Calculations on the In0.5625Al0.3125Ga0.125P/InxAl1−xAs (x = 0.125) heterojunction on GaAs(001) with HSE06+SOC yield a CBM of the second layer relative to the first layer of -0.144 eV, a VBM of the first layer relative to the second layer of -0.202 eV, a calculated E_g(first layer) of 2.215 eV and a calculated E_g(second layer) of 1.869 eV.
Calculations on Zn0.5625Cd0.4375Se/InP on InP(110) with HSE06+SOC (remark: this method failed a lab check: barrier for electrons) yield a CBM of the second layer relative to the first layer of 0.0343 eV.
With a dielectric-dependent hybrid+SOC, we obtain for the KTaxNb1−xO3 (x = 0.5)/KxNa1−xNbO3 (x = 0.5) heterojunction on SrTiO3(001) (remark: this method failed a lab check: barrier for electrons) a CBM of the second layer relative to the first layer of -0.150 eV.
Calculations on the InxAl1−xAs (x = 0.875)/GaSb heterojunction on GaSb(110) with HSE06+SOC yield a CBM of the second layer relative to the first layer of 0.825 eV, a VBM of the first layer relative to the second layer of -0.636 eV, a calculated E_g(first layer) of 0.404 eV and a calculated E_g(second layer) of 0.593 eV.
Calculations on the In0.0625Al0.9375P0.125Sb0.875/InAs0.625P0.25Sb0.125 heterojunction on GaSb(001) with HSE06+SOC yield a CBM of the second layer relative to the first layer of -1.172 eV, a VBM of the first layer relative to the second layer of 0.111 eV, a calculated E_g(first layer) of 1.378 eV and a calculated E_g(second layer) of 0.317 eV.
With HSE06+SOC, we obtain for the AlxGa1−xP (x = 0.4375)/InxGa1−xP (x = 0.125) heterojunction on Al0.5625Ga0.4375P(001) a CBM of the second layer relative to the first layer of 0.227 eV, a VBM of the first layer relative to the second layer of -0.315 eV, a calculated E_g(first layer) of 2.23 eV and a calculated E_g(second layer) of 2.14 eV.
With HSE06+SOC, we obtain for the InxGa1−xAs (x = 0.8125)/In0.1875Al0.8125As0.625Sb0.375 heterojunction on InP(001) a CBM of the second layer relative to the first layer of 1.09 eV, a VBM of the first layer relative to the second layer of 0.0698 eV, a calculated E_g(first layer) of 0.421 eV and a calculated E_g(second layer) of 1.59 eV.
With HSE06+SOC, we obtain for the MgTe/InSb heterojunction on InSb(110) (remark: this method failed a lab check: barrier for electrons) a CBM of the second layer relative to the first layer of -1.315 eV.
With HSE06+SOC, we obtain for the Ge/AlxGa1−xAs (x = 0.5625) heterojunction on Ge(110) (remark: this method failed a lab check: barrier for electrons) a CBM of the second layer relative to the first layer of 0.276 eV.
With HSE06+SOC, we obtain for the InxAl1−xP (x = 0.1875)/InxAl1−xP (x = 0.9375) heterojunction on GaAs(110) a CBM of the second layer relative to the first layer of -0.050 eV, a VBM of the first layer relative to the second layer of -0.553 eV, a calculated E_g(first layer) of 2.145 eV and a calculated E_g(second layer) of 1.541 eV.
Calculations on the PbHfxTi1−xO3 (x = 0.5)/BaxSr1−xHfO3 (x = 0.5) heterojunction on Ba0.5Sr0.5HfO3(001) with a dielectric-dependent hybrid+SOC (remark: this method failed a lab check: barrier for electrons) yield a CBM of the second layer relative to the first layer of 1.614 eV.
With HSE06+SOC, we obtain for InAs0.25P0.75/In0.5Al0.5As0.75P0.25 on InP(001) a CBM of the second layer relative to the first layer of 0.446 eV, a VBM of the first layer relative to the second layer of 0.049 eV, a calculated E_g(first layer) of 1.094 eV and a calculated E_g(second layer) of 1.588 eV.
With HSE06+SOC, we obtain for the AlxGa1−xAs (x = 0.875)/Ge heterojunction on Al0.875Ga0.125As(110) (remark: this method failed a lab check: barrier for electrons) a CBM of the second layer relative to the first layer of -0.125 eV.
Calculations on the InP/InAs1−xPx (x = 0.6875) heterojunction on InAs0.6875P0.3125(001) with HSE06+SOC yield a CBM of the second layer relative to the first layer of -0.147 eV, a VBM of the first layer relative to the second layer of -0.092 eV, a calculated E_g(first layer) of 1.127 eV and a calculated E_g(second layer) of 0.888 eV.
With HSE06+SOC, we obtain for the Si1−xGex (x = 0.375)/Si1−xGex (x = 0.6875) heterojunction on Ge(001) a CBM of the second layer relative to the first layer of 0.307 eV, a VBM of the first layer relative to the second layer of -0.156 eV, a calculated E_g(first layer) of 0.602 eV and a calculated E_g(second layer) of 0.753 eV.
With HSE06+SOC, we obtain for Zn0.0625Cd0.9375S0.1875Se0.8125/Hg0.5625Zn0.3125Mg0.125Se on GaSb(001) a CBM of the second layer relative to the first layer of -0.447 eV, a VBM of the first layer relative to the second layer of -0.311 eV, a calculated E_g(first layer) of 1.466 eV and a calculated E_g(second layer) of 0.709 eV.
With a dielectric-dependent hybrid+SOC, we obtain for the β-Al0.25In0.25Ga1.5O3/β-(AlxIn1−x)2O3 (x = 0.75) heterojunction on β-Al0.25In0.25Ga1.5O3(−201) a CBM of the second layer relative to the first layer of 0.912 eV, a calculated E_g(first layer) of 4.949 eV and a calculated E_g(second layer) of 6.077 eV.
With HSE06+SOC, we obtain for the GaAs1−xSbx (x = 0.5625)/Al0.25Ga0.75As0.5Sb0.5 heterojunction on In0.1875Al0.8125As(001) a CBM of the second layer relative to the first layer of 0.148 eV, a VBM of the first layer relative to the second layer of 0.196 eV, a calculated E_g(first layer) of 0.774 eV and a calculated E_g(second layer) of 1.12 eV.
With a dielectric-dependent hybrid+SOC, we obtain for K0.5Na0.5Ta0.25Sb0.75O3/KSbO3 on K0.5Na0.5Ta0.25Sb0.75O3(001) (remark: this method failed a lab check: barrier for electrons) a CBM of the second layer relative to the first layer of -2.353 eV.
Calculations on the Si1−xGex (x = 0.46875)/Si1−xGex (x = 0.65625) heterojunction on Ge(001) with HSE06+SOC yield a CBM of the second layer relative to the first layer of 0.193 eV, a VBM of the first layer relative to the second layer of -0.102 eV, a calculated E_g(first layer) of 0.646 eV and a calculated E_g(second layer) of 0.737 eV.
Calculations on the CdxMg1−xS (x = 0.0625)/MgS1−xSex (x = 0.1875) heterojunction on GaAs(001) with HSE06+SOC yield a CBM of the second layer relative to the first layer of 0.080 eV, a VBM of the first layer relative to the second layer of -0.262 eV, a calculated E_g(first layer) of 4.288 eV and a calculated E_g(second layer) of 4.106 eV.
With a dielectric-dependent hybrid+SOC, we obtain for the SrHfO3/KTaxNb1−xO3 (x = 0.5) heterojunction on KTa0.5Nb0.5O3(001) (remark: this method failed a lab check: barrier for electrons) a CBM of the second layer relative to the first layer of -2.742 eV.
With HSE06+SOC, we obtain for the InP/In0.625Al0.375As0.5625P0.4375 heterojunction on InP(001) a CBM of the second layer relative to the first layer of 0.238 eV, a VBM of the first layer relative to the second layer of -0.112 eV, a calculated E_g(first layer) of 1.384 eV and a calculated E_g(second layer) of 1.510 eV.
With HSE06+SOC, we obtain for the AlxGa1−xN (x = 0.1875)/AlxGa1−xN (x = 0.8125) heterojunction on Al0.1875Ga0.8125N(10−10) a CBM of the second layer relative to the first layer of 0.667 eV, a calculated E_g(first layer) of 3.62 eV and a calculated E_g(second layer) of 4.70 eV.